Q: What does our DFT code (r2SCAN) give for Nb-doped WSe2 (10^20.6 cm⁻³) grown at 800 °C with an anion share of 0.3 (remark: an upper limit)?
A: The log10 of the compensating charge per cm³ is 12.

Q: What does VASP (PBEsol) give for CuAlO2 grown at 700 °C (anion share 1, Cu share 1) with Be at a doping level of 10^16.1 cm⁻³?
A: The log10 of the compensating charge per cm³ is 14.08 and the supersaturation is -0.501 eV.

Q: What does HSE06 defect energies with PBEsol corrections give for N-doped Cu2O (10^15 cm⁻³) grown at 650 °C with an anion share of 0 (remark: an upper limit)?
A: The log10 of the compensating charge per cm³ is 12.

Q: What does VASP (PBEsol) give for SnS, doped with 10^19 cm⁻³ Na, grown at 400 °C with anion share 1 (remark: an upper limit)?
A: The log10 of the compensating charge per cm³ is 12.